Ca1 Co7 Si3 (P4/nmm, #129) was studied in r²SCAN (remark: the magnetic order is undecided), where its magnetic moment per formula unit equals 8.94 μB.